compound	space group	system	theory	result
calcium iron silicide CaFeSi2	P21/m	-	r2SCAN	enthalpy of formation -0.40 eV per atom
Pu5Si3	I4/mcm	-	r2SCAN	average Bader volume of Pu 22.8 Å^3; average Bader volume of Si 24.3 Å^3
C49 TiGe2	-	-	r2SCAN	SC transition temperature (mu star = 0.10) 0.00 K; SC transition temperature (mu star = 0.16) 0.00 K
Ga3Al2SbN3As3(10-10) surface	P31m	5.1 Å thick film	PBEsol	E_vac − E_VBM 4.74 eV
Sr5CaAl2O8F2	Fmm2	Al-site Cr (Cr_Al)	HSE06	transition level ε(0/-) measured from the VBM 4.24 eV; transition level ε(0/-) measured down from the CBM 1.75 eV; transition level ε(-/2-) measured from the VBM 5.23 eV; transition level ε(-/2-) measured down from the CBM 0.76 eV
1L-SnSe2 in contact with HfSiS	-	-	r2SCAN+rVV10	work of separation without relaxation 0.265 J/m2; equilibrium interlayer distance deq 3.32 angstrom; contact work function 4.75 eV; change in vacuum level upon adsorption of the 2D material 0.505 eV
GaAl3O6	P-1	-	HSE06	net magnetic moment μ 0.00 μB/atom
α-NaFeO2-type SrHfN2	R-3m	-	PBEsol	single-crystal elastic constant C33 365.2 GPa; single-crystal elastic constant C44 113.1 GPa; Hill-averaged Poisson ratio 0.208; polycrystalline P-wave velocity 6.191 km s⁻¹; transverse wave speed cT in a polycrystalline solid 3.760 km s⁻¹; Debye temperature (elastic) 513.7 K